First-principles data

With rev-vdW-DF2, we obtain for selenium [Cmcm, orthorhombic] a cell volume V of 234.1 Å³ and a number of atoms in the cell of 8.
With DFT-LDA, we obtain for LiTeF5 [C2, monoclinic] a cell volume V (Z = 2) of 186.5 Å³.